Simulation summary

According to r2SCAN+rVV10, single-layer WSSe (S side down) on a HfN(100) electrode has a unrelaxed work of separation of 1.38 J/m², a spacing of 2.81 Å, a work function of the contact of 2.24 eV and a change of vacuum level on adding the sheet of 1.57 eV.
According to r2SCAN+rVV10, single-layer antimonene on a Pt(100) electrode has a unrelaxed work of separation of 2.361 J/m², a spacing of 2.19 Å, a work function of the contact of 5.813 eV and a change of vacuum level on adding the sheet of -1.240 eV.
At the r2SCAN+rVV10 level, monolayer WSe2 on In(101) shows a unrelaxed work of separation of 0.396 J/m², a spacing of 3.363 Å, a work function of the contact of 3.916 eV and a change of vacuum level on adding the sheet of 0.066 eV.
According to r2SCAN+rVV10, monolayer SnSe on AuAl2(111) (remark: the sheet didn't stay whole) has a unrelaxed work of separation of 1.170 J/m², a spacing of 2.437 Å, a work function of the contact of 4.462 eV and a change of vacuum level on adding the sheet of -0.322 eV.
At the r2SCAN+rVV10 level, single-layer antimonene on a 1T-TaS₂ electrode shows a unrelaxed work of separation of 0.280 J/m², a spacing of 3.31 Å, a work function of the contact of 5.19 eV and a change of vacuum level on adding the sheet of -0.442 eV.
According to r2SCAN+rVV10, monolayer WSi2N4 on PdBi2 has a unrelaxed work of separation of 0.306 J/m², a spacing of 3.623 Å, a work function of the contact of 3.849 eV and a change of vacuum level on adding the sheet of -0.268 eV.
At the r2SCAN+rVV10 level, single-layer WS₂ on a CuZn(110) electrode shows a unrelaxed work of separation of 0.503 J/m², a spacing of 2.60 Å, a work function of the contact of 4.74 eV and a change of vacuum level on adding the sheet of -0.335 eV.
At the r2SCAN+rVV10 level, single-layer phosphorene on a VSe₂ electrode shows a unrelaxed work of separation of 0.318 J/m², a spacing of 3.414 Å, a work function of the contact of 5.200 eV and a change of vacuum level on adding the sheet of -0.074 eV.
According to r2SCAN+rVV10, single-layer BiOBr on an Ag(100) electrode has a unrelaxed work of separation of 0.427 J/m², a spacing of 2.866 Å and a work function of the contact of 4.292 eV.
According to r2SCAN+rVV10, monolayer MoS2 on Al(111) has a unrelaxed work of separation of 0.420 J/m², a spacing of 3.14 Å, a work function of the contact of 4.13 eV and a change of vacuum level on adding the sheet of 0.465 eV.
According to r2SCAN+rVV10, monolayer ZrS3 on Mo(100) (remark: the sheet didn't stay whole) has a unrelaxed work of separation of 5.765 J/m², a spacing of 1.706 Å, a work function of the contact of 3.918 eV and a change of vacuum level on adding the sheet of 0.847 eV.
At the r2SCAN+rVV10 level, single-layer PtTe₂ on a HfTe₂ electrode shows a unrelaxed work of separation of 0.256 J/m², a spacing of 3.64 Å, a work function of the contact of 4.84 eV and a change of vacuum level on adding the sheet of -0.0760 eV.
According to r2SCAN+rVV10, single-layer GaSe on an Os(0001) electrode has a unrelaxed work of separation of 0.912 J/m², a spacing of 2.47 Å, a work function of the contact of 5.46 eV and a change of vacuum level on adding the sheet of -1.29 eV.
At the r2SCAN+rVV10 level, monolayer SnSe2 on TaN(110) (remark: the sheet didn't stay whole) shows a unrelaxed work of separation of 5.972 J/m², a spacing of 2.213 Å, a work function of the contact of 4.420 eV and a change of vacuum level on adding the sheet of 0.718 eV.
At the r2SCAN+rVV10 level, single-layer phosphorene on a Cu(111) electrode shows a unrelaxed work of separation of 1.46 J/m², a spacing of 2.17 Å, a work function of the contact of 4.95 eV and a change of vacuum level on adding the sheet of -0.317 eV.
At the r2SCAN+rVV10 level, single-layer PtSe₂ on a VSe₂ electrode shows a unrelaxed work of separation of 0.292 J/m², a spacing of 3.344 Å, a work function of the contact of 5.209 eV and a change of vacuum level on adding the sheet of -0.083 eV.
At the r2SCAN+rVV10 level, single-layer MoSSe (S side down) on a Hf(101̄0) electrode (remark: the sheet didn't stay whole) shows a unrelaxed work of separation of 6.15 J/m², a spacing of 1.30 Å, a work function of the contact of 4.00 eV and a change of vacuum level on adding the sheet of 0.679 eV.
At the r2SCAN+rVV10 level, single-layer WS₂ on a Hf(101̄0) electrode (remark: the sheet didn't stay whole) shows a unrelaxed work of separation of 5.793 J/m², a spacing of 1.461 Å, a work function of the contact of 3.893 eV and a change of vacuum level on adding the sheet of 1.058 eV.
According to r2SCAN+rVV10, single-layer phosphorene on a TiN(100) electrode has a unrelaxed work of separation of 0.971 J/m², a spacing of 2.89 Å, a work function of the contact of 2.85 eV and a change of vacuum level on adding the sheet of 1.40 eV.
According to r2SCAN+rVV10, single-layer ZrSe₃ on a CoSi₂(110) electrode (remark: the sheet didn't stay whole) has a unrelaxed work of separation of 1.34 J/m², a spacing of 2.15 Å, a work function of the contact of 5.02 eV and a change of vacuum level on adding the sheet of -0.0578 eV.
At the r2SCAN+rVV10 level, monolayer GaTe on W(100) (remark: the sheet didn't stay whole) shows a unrelaxed work of separation of 4.131 J/m², a spacing of 2.051 Å, a work function of the contact of 4.217 eV and a change of vacuum level on adding the sheet of 0.536 eV.
At the r2SCAN+rVV10 level, single-layer GaTe on an As(0001) electrode shows a unrelaxed work of separation of 0.213 J/m², a spacing of 3.776 Å, a work function of the contact of 4.338 eV and a change of vacuum level on adding the sheet of -0.157 eV.
According to r2SCAN+rVV10, monolayer Sb2Te3 on Al(111) has a unrelaxed work of separation of 0.595 J/m², a spacing of 2.78 Å, a work function of the contact of 4.07 eV and a change of vacuum level on adding the sheet of 0.213 eV.
According to r2SCAN+rVV10, single-layer PtSe₂ on an Au(100) electrode has a unrelaxed work of separation of 0.884 J/m², a spacing of 2.54 Å, a work function of the contact of 5.19 eV and a change of vacuum level on adding the sheet of -0.252 eV.
At the r2SCAN+rVV10 level, single-layer InSe on a Ca₂N electrode (remark: the sheet didn't stay whole) shows a unrelaxed work of separation of 2.524 J/m², a spacing of 2.406 Å, a work function of the contact of 3.593 eV and a change of vacuum level on adding the sheet of 0.954 eV.
According to r2SCAN+rVV10, single-layer GaSe on an Ag(110) electrode has a unrelaxed work of separation of 0.535 J/m², a spacing of 2.596 Å, a work function of the contact of 4.143 eV and a change of vacuum level on adding the sheet of -0.262 eV.
According to r2SCAN+rVV10, single-layer MoSSe (S side down) on a TiTe₂ electrode has a unrelaxed work of separation of 0.277 J/m², a spacing of 3.51 Å, a work function of the contact of 5.03 eV and a change of vacuum level on adding the sheet of -0.700 eV.
According to r2SCAN+rVV10, single-layer Bi₂Te₃ on an In(001) electrode has a unrelaxed work of separation of 0.435 J/m², a spacing of 3.10 Å, a work function of the contact of 3.98 eV and a change of vacuum level on adding the sheet of 0.270 eV.
According to r2SCAN+rVV10, monolayer GaTe on Rh(110) (remark: the sheet didn't stay whole) has a unrelaxed work of separation of 2.052 J/m², a spacing of 2.012 Å and a work function of the contact of 4.544 eV.
According to r2SCAN+rVV10, single-layer ZrS₂ on a PdBi₂ electrode has a unrelaxed work of separation of 0.441 J/m², a spacing of 3.171 Å, a work function of the contact of 3.810 eV and a change of vacuum level on adding the sheet of 1.459 eV.
At the r2SCAN+rVV10 level, single-layer PtTe₂ on a Cr(100) electrode (remark: the sheet didn't stay whole) shows a unrelaxed work of separation of 2.640 J/m², a spacing of 2.172 Å, a work function of the contact of 4.130 eV and a change of vacuum level on adding the sheet of 0.514 eV.
At the r2SCAN+rVV10 level, single-layer MoSe₂ on a Cu(110) electrode shows a unrelaxed work of separation of 0.993 J/m², a spacing of 2.29 Å and a work function of the contact of 4.47 eV.